[DD-r²SCANH with spin-orbit coupling] CdZn4S5 [P3m1]: energy by which the lowest direct gap exceeds the band gap with the DD-r2SCANH functional = 0.00 eV
[DD-r²SCANH with spin-orbit coupling] ordered Cd₀.₈Zn₀.₂Te [R3m, No. 160]: energy by which the lowest direct gap exceeds the band gap with the DD-r2SCANH functional = 0.00 eV
[DD-r²SCANH with spin-orbit coupling] wolframite-type MgMoO₄: energy by which the lowest direct gap exceeds the band gap with the DD-r2SCANH functional = 0.01 eV
[DD-r²SCANH with spin-orbit coupling] Ba3V2S8 [R-3m]: energy by which the lowest direct gap exceeds the band gap with the DD-r2SCANH functional = 0.23 eV